First-principles data

Formula; Space group; Method; Remark; Result
GeSi5; P3m1; RPBE; -; conventional cell volume (Z = 1) 128.5 Å³
TaVN (tantalum vanadium nitride); P31m; r²SCAN; -; unit cell volume (Z = 3) 106.8 Å³
PbHg4Se5 (lead mercury selenide); I-4m2; PET-OMat-S (machine-learned potential); -; volume of the unit cell (Z = 2) 653.4 Å³
Ag8Cd16Al8TeS31; Cm; r2SCANh; -; "unit cell volume 3004 Å³; number of formula units Z 2; volume per atom 23.47 Å³"
LiInF4; R-3m; PBE+D3(BJ); -; "unit cell volume (hexagonal axes) 212.3 Å³; number of atoms in the cell 18; volume per atom 11.79 Å³"
Y-Ag-Ga-Al compound YAg2GaAl; P4/nmm; GGA-PBEsol; -; "unit cell volume 192.1 Å³; number of atoms in the cell 10; volume per atom 19.21 Å³"
LiHgZn2F8 (lithium mercury zinc fluoride); Cmmm; r²SCAN; -; unit cell volume (Z = 2) 299.5 Å³
Ga2SnTeSe2; P3m1; r2SCAN+rVV10; -; "cell volume 172.9 Å³; number of formula units Z 1; volume per atom 28.81 Å³"
AlZr3N5; P21/c; r2SCAN+rVV10; -; "volume of the conventional unit cell (36 atoms) 448.2 Å³; volume per atom 12.45 Å³"
Co-Pt compound Co2Pt7; Fmmm; r²SCAN; -; "volume of the unit cell 523.1 Å³; number of atoms in the cell 36"
La2ZnHfO6 (lanthanum zinc hafnium oxide); R-3; HSE; -; "unit cell volume (hexagonal axes) 394.4 Å³; number of atoms in the cell 30"
PbMg5Se4Te2; P3m1; PET-OMat-S (machine-learned potential); -; unit cell volume (Z = 1) 376.5 Å³
LiCuO2 (lithium copper oxide); R-3m; MACE-MPA-0 (machine-learned potential); not the ground state; volume of the conventional unit cell (hexagonal axes, 12 atoms) 107.1 Å³
Sr3Pd2Sb4 (strontium palladium antimonide); C2/m; r2SCAN+rVV10; -; "unit cell volume 488.2 Å³; number of formula units Z 2; volume per atom 27.12 Å³"
Li-Ta-Ru-Sn compound LiTaRuSn; F-43m; SCAN; -; "unit cell volume 244.3 Å³; number of formula units Z 4; volume per atom 15.27 Å³"
VHf2S3Se3; P3m1; PBE+D3(BJ); -; "unit cell volume (Z = 1) 192.2 Å³; volume per atom 21.35 Å³"
NbMo4Si (niobium molybdenum silicide); Amm2; BEEF-vdW; -; volume of the unit cell (12 atoms) 187.6 Å³
Al2SiO5; Cmcm; SevenNet-0 (machine-learned potential); -; "volume of the conventional unit cell 303.3 Å³; number of formula units Z 4; volume per atom 9.479 Å³"
Cr2B; I4/mcm; SevenNet-l3i5 (machine-learned potential); -; cell volume V (Z = 4) 113.0 Å³
LiSi2N3; Cmc21; r2SCAN+rVV10; -; "unit cell volume 231.4 Å³; number of formula units Z 4"
CaCu4P2; R-3m; r²SCAN; -; unit-cell volume (hexagonal axes, 21 atoms) 309.0 Å³
Ga38AsN37; P3; r²SCAN; -; "unit-cell volume 880.8 Å³; number of formula units Z 1"
HgCu2SiS2Se2; Fmm2; PET-OMAD-S (machine-learned potential); -; "unit cell volume 650.4 Å³; number of atoms in the cell 32; volume per atom 20.33 Å³"
Ta-V-Re compound Ta2VRe3; P63/mmc; r²SCAN; -; unit cell volume (12 atoms) 191.0 Å³